formula & symmetry & method & volume [Å³/atom] \\
\hline
rhombohedral InSiTe$_3$ & R$\bar{3}$ & HSE06+D3 & 28.9 \\